## I-42m Cu2ZnSiTe4(001) on P42/nmc ZrO2(001)
r2SCAN+rVV10 results
work of separation: 0.52 J/m2
smallest cross-interface atomic separation: 1.95 angstrom
interfacial dipole energy: 0.46 eV

## film of Er (10-10) on CoGe (001)
r2SCAN+rVV10 results
work of separation: 4.06 J/m2
smallest cross-interface atomic separation: 2.51 angstrom
contact potential difference Φ(film) − Φ(substrate): -0.477 eV

## Cr (110) on a LaAlO3 (11−20) substrate
r2SCAN+rVV10 results
remark: this method failed a lab check: a work of adhesion's change between two substrates
work of separation: 1.89 J/m2
work of adhesion W_ad (at most 2γ_metal): 1.89 J/m2
contact angle (CA): 113 degrees

## film of ZrIr3 (110) on Co2FeAl (110)
r2SCAN+rVV10 results
work of separation: 5.04 J/m2
smallest cross-interface atomic separation: 2.48 angstrom
contact potential difference Φ(film) − Φ(substrate): -0.12 eV

## film of SrTa2O6 (100) on ZnGeAs2 (110), fit 2
r2SCAN+rVV10 results
work of separation: 0.840 J/m2
smallest cross-interface atomic separation: 1.95 angstrom
interfacial dipole energy: -1.70 eV

## film of Sb2Te (0001) on GeSb2Te4 (0001)
r2SCAN+rVV10 results
remark: this method failed a lab check: work of separation
work of separation: 0.39 J/m2

## film of NaF (100) on AlN (10-10)
r2SCAN+rVV10 results
work of separation: 1.24 J/m2
smallest cross-interface atomic separation: 1.83 angstrom
interfacial dipole energy: -3.20 eV

## film of ScNi2 (111) on hexagonal BN (0001)
r2SCAN+rVV10 results
remark: this method failed a lab check: work of separation
work of separation: 0.86 J/m2

## film of hexagonal CdSe (11-20) on GdTaO4 (010)
r2SCAN+rVV10 results
work of separation: 0.59 J/m2
smallest cross-interface atomic separation: 2.35 angstrom
interfacial dipole energy: 0.17 eV

## film of Bi12GeO20 (100) on Rb2PbCl6 (100)
r2SCAN+rVV10 results
work of separation: 0.34 J/m2
smallest cross-interface atomic separation: 2.80 angstrom

## film of tetragonal BaTiO3 (100) on BaWO4 (001)
r2SCAN+rVV10 results
work of separation: 1.10 J/m2
smallest cross-interface atomic separation: 2.18 angstrom

## film of InAs (111)A on BaSe3 (100)
r2SCAN+rVV10 results
work of separation: 0.95 J/m2
smallest cross-interface atomic separation: 2.41 angstrom
interfacial dipole energy: 0.20 eV